Simulation summary

r2SCAN+rVV10 gives triclinic C13H10CdFNO5 (space group P-1, No. 2) a hole effective mass at 18° from [1−1−1] of 20 m_0.